Computed values

Compound & Symmetry & Theory & Result \\
\hline
HgSc8ZnZr2 & I4/mmm & HSE06 hybrid DFT & unit-cell volume 561.4 Å³; number of formula units Z 2 \\
LiO6Si2V clinopyroxene & C2/c & r2SCAN+U & volume of the unit cell (Z = 4) 415.6 Å³ \\
NiRu & P4/nmm & MACE-MPA-0 (machine-learned potential) & volume of the unit cell (Z = 2) 50.44 Å³ \\
As6Mg5Sc3Zn & R3 & DFT (PBEsol) & conventional cell volume (hexagonal axes, Z = 3) 911.5 Å³ \\